Computed values

CuRhScSi2 (F222) | PET-MAD-S 1.6 (machine-learned potential) | cell volume (20 atoms) 298.2 Å³ | volume per atom 14.91 Å³
Mg4SSe3TeZn (P1) | DFT-PBEsol | cell volume 258.2 Å³ | number of formula units Z 1 | volume per atom 25.82 Å³
Cd3SeTe2 (Imm2) | r²SCAN+rVV10 | cell volume (Z = 2) 390.4 Å³
BaCdF6Sr (Imm2) | DFT-HSE06 | cell volume (18 atoms) 294.9 Å³
As2PbSn (R3m) | PBE+D3(BJ) | cell volume (hexagonal axes) 405.0 Å³ | number of atoms in the cell 12
HfNi4Si4Ta (Cmmm) | PET-OMAD-S (machine-learned potential) | cell volume (Z = 2) 258.0 Å³
O6Sr2TiZr (P21/c) | SevenNet-0 (machine-learned potential) | cell volume 265.9 Å³ | number of formula units Z 2
Se2SnZn (I-42d) | DFT-PBEsol | cell volume (16 atoms) 392.7 Å³